formula, symmetry, theory, DOS near EF (about ±0.2 eV) [states/eV per atom]
Sr2Pd3Ag4, #69, MS-B86bl, 0.311